DFT results

HSE06 hybrid DFT gives interstitial Cr in rhombohedral BaTiO3 (space group R3m) an E_ZPL (electron capture, initial charge +3) of 2.52 eV, a lattice relaxation energy for electron capture by the +3 charge state of 0.90 eV, an avg. phonon energy (e⁻ capture at q = +3) of 77 meV, a lower limit of the Huang-Rhys parameter for electron capture at q = +3 of 11.8, a classical barrier height Eb for radiationless electron capture at defect charge +3 of 0.73 eV and a peak emission energy Eem for electron capture at charge +3 (if radiative) of 1.62 eV.
r2SCAN meta-GGA predicts that Zr2PtGa2 (space group P4/mbm) has an occupation n_4d per Zr atom of 3.0, a Zr 4d-band center vs. EF (occupied states) of -2.01 eV, an occupation n_5d per Pt atom of 8.8, a Pt 5d-band center vs. EF (occupied states) of -3.65 eV, an occupation n_4s per Ga atom of 1.1 and a Ga 4s-band center vs. EF (occupied states) of -7.13 eV.
r2SCAN meta-GGA gives RaGeF6 (space group R-3) a convex hull distance ΔE_hull of 0.0 meV atom⁻¹, a cohesive energy of 4.68 eV per atom, a mass density of 5.94 g/cm^3 and a ΔEf with SOC of -3.348 eV per atom.
r2SCAN meta-GGA predicts that AgZn3 (space group Pmmn) has a bulk modulus B of 102 GPa.